compound  space group  method  result
MgSc2In  Fm-3m  r2SCAN-L  unit-cell volume (16 atoms) 353.7 Å³; volume per atom 22.10 Å³
orthorhombic Mn2Ru  Cmcm  r2SCAN meta-GGA  unit-cell volume (12 atoms) 165.0 Å³
monoclinic CdPb5Se6  C2/m  DFT (PBEsol)  unit-cell volume (Z = 2) 657.2 Å³
cubic Fr2MoAgI6  Fm-3m  r2SCAN meta-GGA  unit-cell volume 1629 Å³; number of formula units Z 4